Calculated properties

V2Al3 (C2/m) (-1% uniaxial strain along [001]) was studied in r²SCAN, where its density of states within about 0.2 eV of the Fermi level equals 0.342 states/eV per atom, its energy relative to the unstrained cell equals 0.797 meV/atom and its uniaxial stress, positive in tension equals -1.711 GPa.

Ir₄PdTa₅ (P4/mmm) was studied in r²SCAN, where its density of states within about 0.2 eV of the Fermi level equals 0.696 states/eV per atom.

In₅N₄P (R3m) was studied in r²SCAN, where its density of states within about 0.2 eV of the Fermi level equals 0.060 states/eV per atom.

In₄La₄SSe (C2/m) was studied in r²SCAN, where its density of states within about 0.2 eV of the Fermi level equals 0.281 states/eV per atom.

Ni₆Pd₂Pt (C2/m) was studied in r²SCAN, where its density of states within about 0.2 eV of the Fermi level equals 1.175 states/eV per atom, its spin polarisation near the Fermi level equals -76.82 % and its largest spin moment on one atom equals 0.914 μB.

Within PBEsol, CdNZr₃ (Pmmm) is found to have a density of states within about 0.2 eV of the Fermi level of 0.650 states/eV per atom, a shear modulus (Hill average) of 48.58 GPa, a Young's modulus (Hill average) of 128.6 GPa, a Drude plasma energy (mean over directions) of 3.458 eV, a resistivity times mean free path, ρλ (mean over directions) of 16.33 10⁻¹⁶ Ω m² and a Poisson's ratio (Hill average) of 0.323.

Within TM, InNiSn (Imma) is found to have a density of states within about 0.2 eV of the Fermi level of 0.465 states/eV per atom.

Within r²SCAN, Mo3Rh4Co (Cmm2) is found to have a density of states within about 0.2 eV of the Fermi level of 1.031 states/eV per atom.